Computed values

Calculations on TaGdO<sub>4</sub> (P2/c, no. 13) with HSE12s (remark: other calculations of this phase find no net moment) yield a total magnetic moment per formula unit of 7.00 μ_B.
With r2SCAN meta-GGA, we obtain for Rh<sub>3</sub>Fe (Pm-3m, no. 221) a net moment of 0.00 μB/formula unit.
With r2SCAN+rVV10, we obtain for KEu2InSe4 (Cmmm) (remark: the magnetic order is undecided) a magnetic moment of 13.8 μB per formula unit.
With r2SCAN meta-GGA, we obtain for Zr<sub>5</sub>Sb<sub>3</sub>S (P6<sub>3</sub>/mcm, no. 193) a total magnetic moment per formula unit of 0.00 μB.
With r2SCAN meta-GGA, we obtain for ZrGe2O6 (R3) a magnetic moment of 0.00 μB per formula unit.
With HSE06 hybrid DFT, we obtain for PdIr<sub>2</sub>Fe (R-3m, no. 166) a magnetic moment of 5.01 μB/formula unit.
Calculations on Ru<sub>2</sub>MgP (Cmcm, no. 63) with r2SCAN meta-GGA yield a total spin moment of 0.00 μB/formula unit.
Calculations on La<sub>2</sub>ON (P4/mmm, no. 123) with r2SCAN meta-GGA yield a total magnetic moment per formula unit of 0.00 μB.
With r2SCAN meta-GGA, we obtain for Mg<sub>11</sub>Sc<sub>4</sub>Si (P-6m2, no. 187) (remark: the magnetic order is undecided) a magnetic moment of 2.69 μB per formula unit.
With r2SCAN0, we obtain for ZrHf<sub>7</sub>O<sub>16</sub> (Fm-3m, no. 225) a magnetic moment of 0.00 μB per formula unit.
With r2SCAN meta-GGA, we obtain for K2Ti(BO3)2 (R-3m) a magnetic moment per formula unit of 0.00 μB.
With r2SCAN+rVV10, we obtain for Rb<sub>2</sub>BF<sub>6</sub>H (R3m, no. 160) a magnetic moment of 0.00 μB/formula unit.
With r2SCAN+rVV10, we obtain for PaCsSb<sub>2</sub> (P-3m1, no. 164) a magnetic moment of 0.00 μB/formula unit.
With HSE06 hybrid DFT, we obtain for Ni<sub>3</sub>TeO<sub>6</sub> (R3, no. 146) (remark: not the ground state) a net magnetic moment of 6.0 μB/formula unit.
With r2SCAN+D4, we obtain for Pt<sub>6</sub>SbAsTe<sub>2</sub> (P-6m2, no. 187) a total spin moment of 0.00 μB per formula unit.
With r2SCAN meta-GGA, we obtain for InRu<sub>3</sub>CoSc<sub>3</sub> (R-3m, no. 166) a magnetic moment per formula unit of 0.00 μB.
Calculations on Sc<sub>4</sub>GeS<sub>3</sub> (I4/mmm, no. 139) with r2SCAN meta-GGA yield a magnetic moment per formula unit of 0.00 μB.
With DFT (PBEsol), we obtain for FeSbS2Te2 (P-6m2) (remark: another spin order may be lower) a total magnetic moment of 1.35 μB/formula unit.
With r2SCAN meta-GGA, we obtain for CuCo<sub>2</sub> (Immm, no. 71) a total magnetic moment per formula unit of 3.68 μB.
Calculations on FeNi<sub>3</sub> (P4/nmm, no. 129) with r2SCAN meta-GGA (remark: another spin order may be lower) yield a magnetic moment of 4.90 μB per formula unit.
Calculations on Li2NiMn(PO4)2 (P21/m) with r2SCAN+U yield a total magnetic moment of 0.00 μB per formula unit.
Calculations on ScGeSb (P4/nmm, no. 129) with r2SCAN meta-GGA yield a magnetic moment per formula unit of 0.00 μB.
Calculations on Mn<sub>3</sub>SrO<sub>4</sub> (I-42m, no. 121) with r2SCAN+U (remark: the magnetic order is undecided) yield a net moment per formula unit of 0.00 μB.
With revTPSS, we obtain for Co<sub>3</sub>Pd<sub>2</sub>RuSi<sub>3</sub> (Amm2, no. 38) (remark: another spin order may be lower) a total magnetic moment of 3.19 μB per formula unit.